Calculated properties

At the r2SCAN+rVV10 level, Ti3Co3Si2Ge (P-6) shows a density of states within about 0.4 eV of the Fermi level of 0.632 states/eV per atom, a spin polarisation near the Fermi level of 7.07 % and a largest spin moment on one atom of 0.518 μB.
At the PBEsol with the coupling to phonons level, Cd2PtBa (Cmcm) shows a Sommerfeld coefficient γ of 6.97 mJ/(mol K²).
At the HSE06 level, LiGeCl3 (R-3) shows a theoretical band gap of 4.67 eV.
According to r2SCAN+U, TiK3F6 (P21/c) has a density of 2.76 g/cm³ and an energy above competing phases of 9 meV/atom.
At the PBEsol level, Al5MoTaTi (P4/mmm) shows a lowest optical phonon at the zone centre (negative if imaginary) of 127.0 cm⁻¹.
At the PBEsol level, W2MoTa (P4/mmm) shows a density of states within about 0.2 eV of the Fermi level of 0.379 states/eV per atom, a shear modulus (Hill average) of 127.2 GPa, a Young's modulus (Hill average) of 331.9 GPa, an elastic constant C11 of 447.5 GPa, an elastic constant C12 of 222.7 GPa and an elastic constant C13 of 182.1 GPa.
According to r2SCAN+U, Cs2MnVF6 (P4/mmm) has a largest atomic moment of 4.29 μB, a magnetisation of 0.00 T and a lead of parallel spins over the best other order of -15 meV per magnetic atom.
According to PBE+D3(BJ), an isolated sheet of Ta2PdSe5 (Cmcm) (layer count 1) has a work function of 5.01 eV.
According to G0W0 from r2SCAN, LiTaOF4 (P1) has a least direct gap by G0W0 from r2SCAN of 7.72 eV and an excess of the least direct gap over the band gap by G0W0 from r2SCAN of 0.02 eV.
At the r2SCAN level, Cu8Rh7Sr3 (Cmmm) shows a magnetic moment of 0.00 μB/atom.
According to r2SCAN, OsBiO4 (C2/c) has a density of 10.13 g/cm³, an energy above competing phases of -23 meV/atom and a cohesive energy of 4.87 eV/atom.
At the r2SCAN+rVV10 level, NaH6AsO6 (R3) shows a density of 2.95 g/cm³, an energy above competing phases of 16 meV/atom and a cohesive energy of 3.80 eV/atom. When NaH6AsO6 (orthorhombic, P212121) is measured, the density is 2.309 g/cm³.
At the r2SCAN+rVV10 level, Tl4Cs2Se3 (P-1) shows a shear modulus of 7 GPa and a Young's modulus of 19 GPa.
According to r2SCAN, TaHf2C2N (P-3m1) has a density of states within about 0.2 eV of the Fermi level of 0.226 states/eV per atom, a shear modulus (Hill average) of 201.6 GPa, a Young's modulus (Hill average) of 488.7 GPa, an elastic constant C11 of 539.3 GPa, an elastic constant C12 of 134.0 GPa and an elastic constant C13 of 169.5 GPa.
At the r2SCAN+rVV10 level, MoO3 (P-1) shows a density of 4.65 g/cm³, an energy above competing phases of 39 meV/atom and a cohesive energy of 5.69 eV/atom. Measurements on MoO3 (molybdite, orthorhombic, Pnma) find a density of 4.692 g/cm³ (294 K). Measurements on MoO3 (orthorhombic, Pnma) find a cohesive energy of 2136 kJ/mol (atomization energy at 0 K).
At the HSE06 level, Mg5Li2B4N8 (I222) shows a theoretical least direct gap of 3.98 eV.
According to HSE06, Ba2HgO2I2 (C2/m) has a theoretical least direct gap of 4.54 eV.
According to r2SCAN, H_i in MoTiB4 (Immm) has a binding energy of one added H atom of -2.11 eV, a volume that one added H atom takes up of 2.7 Å³ and a change of the cell's net moment with one H atom added of 0.00 μB.
According to a calculation of effective masses (r2SCAN on HSE06's structure, without spin-orbit coupling), anti-Ruddlesden–Popper Ca4As2O has a hole mass in the lightest direction of 0.71 mₑ, a hole mass in the heaviest direction of 0.80 mₑ, a holes' distance to the next band at their edge of 0.02 eV, an electrons' least distance to the next band, among the states near their edge of 0.59 eV, a holes' least distance to the next band, among the states near their edge of 0.00 eV and a mean mass of the heavier carrier in r2SCAN of 0.77 mₑ.
According to r2SCAN, CsIClF (Cm) has a formation energy of -1.64 eV/atom.
At the r2SCAN+U level, Li2CoF5 (C2/m) shows a formation energy of -2.62 eV/atom.
According to r2SCAN+rVV10, PdSeS (P3m1) has a volume of 18.6 Å³/atom.
According to MACE-MPA-0 (machine-learned potential), WMoCGe (P3m1) has an elastic constant C44 of 66.35 GPa, a Poisson's ratio (Hill average) of 0.341, a longitudinal speed of sound in a polycrystal of 5.206 km/s, a transverse speed of sound in a polycrystal of 2.558 km/s and an elastic Debye temperature of 365.7 K.
According to r2SCAN, MoMgRa2O6 (P63mc) has a formation energy of -2.77 eV/atom.